crystal, symmetry, functional, result
monoclinic GaMnLa2O6, #12, r2SCAN+U, conventional cell volume (Z = 2) 241.4 Å³; volume per atom 12.07 Å³
tetragonal Ga3PAs2, #119, r2SCAN, conventional cell volume 262.5 Å³; number of formula units Z 2; volume per atom 21.88 Å³